Calculated properties

According to r2SCAN with HSE06 band edges, Si on As's site in MgAs2 (space group I4122) (in the growth that favours it most) has a defect formation energy at mid-gap of 1.84 eV.
According to r2SCAN meta-GGA, Hf3ZrN2 (space group P-3m1) has a heat of formation of -1.36 eV atom⁻¹.
At the r2SCAN+rVV10 level, KCuUTe3 (space group Cmcm) shows an energy separation to the next valence band of the same spin of 0.01 eV.
At the r2SCAN shifted to the HSE06 gap level, BaPuO3 (space group Pnma) shows a calculated offset of the absorption onset above the band gap of 0.29 eV, a lowest photon energy with direct absorption coefficient α_dir ≥ 10 μm⁻¹ of 3.07 eV, a linear absorption coefficient (direct transitions, 589 nm) of 0.00 per μm and a maximum theoretical PV efficiency for a 0.5-micrometer-thick absorber (direct absorption only) of 6.7 %.